Computed values

1. In2Ag2Te3Se (#5): r2SCAN+SOC (remark: The undoped crystal's own electrons and holes change the coefficient by 10 μV/K or more up to 10¹⁸ per cm³ at 600 K and up to 10¹⁹ at 900 K, and the second set's often at heavier doping and lower temperature too. Those values, of which some even have their sign reversed, hang on the gap, and on giving electrons and holes the same relaxation time. r2SCAN usually makes a gap too narrow. HSE06 gives these bands a gap of 0.79 eV) undoped conductivity over relaxation time (best conducting, 300 K) 0.00054 ×10¹⁸ per Ω m s, undoped conductivity over relaxation time (best conducting, 600 K) 0.068 ×10¹⁸ per Ω m s, undoped conductivity over relaxation time (best conducting, 900 K) 0.42 ×10¹⁸ per Ω m s, undoped conductivity over relaxation time (second, 300 K) 0.00044 ×10¹⁸ per Ω m s, undoped conductivity over relaxation time (second, 600 K) 0.058 ×10¹⁸ per Ω m s, undoped conductivity over relaxation time (second, 900 K) 0.36 ×10¹⁸ per Ω m s
2. NbCu3O4 (#121): r2SCAN+SOC (remark: The undoped crystal's own electrons and holes change the coefficient by 10 μV/K or more up to 10²¹ per cm³ at 300 K, up to 10²¹ at 600 K and up to 10²¹ at 900 K, and the second set's often at heavier doping and lower temperature too. Those values, of which some even have their sign reversed, hang on the overlap, and on giving electrons and holes the same relaxation time. r2SCAN can close a real gap. HSE06 gives these bands a gap of 1.35 eV) undoped conductivity over relaxation time (300 K) 3.1 ×10¹⁸ per Ω m s, undoped conductivity over relaxation time (600 K) 7.5 ×10¹⁸ per Ω m s, undoped conductivity over relaxation time (900 K) 13 ×10¹⁸ per Ω m s
3. MoW3Se4S4 (#187): r2SCAN+SOC (remark: The undoped crystal's own electrons and holes change the coefficient by 10 μV/K or more up to 10¹⁹ per cm³ at 900 K, and the second set's often at heavier doping and lower temperature too. Those values hang on the gap, and on giving electrons and holes the same relaxation time. r2SCAN usually makes a gap too narrow. HSE06 gives these bands a gap of 0.95 eV) undoped conductivity over relaxation time (600 K) 0.0053 ×10¹⁸ per Ω m s, undoped conductivity over relaxation time (900 K) 0.093 ×10¹⁸ per Ω m s
4. Bi2Te3 (Fmm2): HSE06+SOC undoped conductivity over relaxation time (c, 300 K) 0.13 ×10¹⁸ per Ω m s, undoped conductivity over relaxation time (c, 600 K) 1.9 ×10¹⁸ per Ω m s, undoped conductivity over relaxation time (c, 900 K) 5.2 ×10¹⁸ per Ω m s
5. CuCd2GaSe4 (I-42m): r2SCAN+SOC (remark: The undoped crystal's own electrons and holes change the coefficient by 10 μV/K or more up to 10¹⁸ per cm³ at 600 K and up to 10¹⁹ at 900 K, and the second set's often at heavier doping and lower temperature too. Those values, of which some even have their sign reversed, hang on the gap, and on giving electrons and holes the same relaxation time. r2SCAN usually makes a gap too narrow. HSE06 gives these bands a gap of 1.29 eV) undoped conductivity over relaxation time (a, 300 K) 3.3e-05 ×10¹⁸ per Ω m s, undoped conductivity over relaxation time (a, 600 K) 0.023 ×10¹⁸ per Ω m s, undoped conductivity over relaxation time (a, 900 K) 0.27 ×10¹⁸ per Ω m s, undoped conductivity over relaxation time (c, 300 K) 3.2e-05 ×10¹⁸ per Ω m s, undoped conductivity over relaxation time (c, 600 K) 0.023 ×10¹⁸ per Ω m s, undoped conductivity over relaxation time (c, 900 K) 0.26 ×10¹⁸ per Ω m s
6. CsPt2Se3 (R-3m): r2SCAN+SOC (remark: The undoped crystal's own electrons and holes change the coefficient by 10 μV/K or more up to 10¹⁹ per cm³ at 900 K, and the second set's often at heavier doping and lower temperature too. Those values, of which some even have their sign reversed, hang on the gap, and on giving electrons and holes the same relaxation time. r2SCAN usually makes a gap too narrow. HSE06 gives these bands a gap of 1.59 eV) undoped conductivity over relaxation time (600 K) 0.00067 ×10¹⁸ per Ω m s, undoped conductivity over relaxation time (900 K) 0.032 ×10¹⁸ per Ω m s
7. InGeS3 (#162): r2SCAN+SOC undoped conductivity over relaxation time (a, 900 K) 0.0011 ×10¹⁸ per Ω m s, undoped conductivity over relaxation time (c, 900 K) 0.00096 ×10¹⁸ per Ω m s
8. KP (#19): r2SCAN+SOC undoped conductivity over relaxation time (900 K) 0.0017 ×10¹⁸ per Ω m s